Calculations on W (Im-3m) with DFT-LDA yield a unit cell volume (2 atoms) of 30.69 Å³ and a volume per atom of 15.35 Å³.